Calculated properties

When In3Cu2Ti3 (P-62m, No. 189) is calculated with optB86b-vdW, the magnetic moment is 0.58 μB per formula unit. We ran DFT-HSE06 on manganese phosphorus triselenide (C2/m, No. 12) and found that its magnetic moment is 0.00 μB per formula unit. When GaFe3Ti2 (P63/mmc, No. 194) is calculated with DFT-PBEsol, the magnetic moment is 3.27 μB per formula unit. We ran DFT-r2SCAN on PdFe2Y2 (I4/mmm, No. 139) and found that its magnetic moment is 4.7 μB per formula unit. When cesium tungstate (Fmm2, No. 42) is calculated with r2SCAN+rVV10, the magnetic moment is 0.00 μB per formula unit. When V2O(BO3) (Pnma) is calculated with DFT-r2SCAN, the magnetic moment is 0.00 μB per formula unit. We ran DFT-PBE on Rh3SrB2 (P6/mmm, No. 191) and found that its magnetic moment is 0.00 μB per formula unit. We ran r2SCAN+rVV10 on HgNa2SiSe4 (I-4, No. 82) and found that its magnetic moment is 0.00 μB per formula unit. We ran rev-vdW-DF2 on H2FeO2 (P-3m1) (remark: other calculations of this phase find no net moment) and found that its magnetic moment is 4.0 μB per formula unit. We ran DFT-r2SCAN on ReTiS2Se2 (P-6m2, No. 187) (remark: another spin order may be lower) and found that its magnetic moment is 0.95 μB per formula unit. We ran r2SCAN+rVV10 on NdBrF2 (R-3m, No. 166) (remark: 4f moments left out) and found that its magnetic moment is 0.00 μB per formula unit. We ran vdW-DF2 on FeNaKF4 (I4mm, No. 107) and found that its magnetic moment is 0.00 μB per formula unit.